LDA gives AlSiP (space group R3m) a unit cell volume (hexagonal axes, 18 atoms) of 364.0 Å³.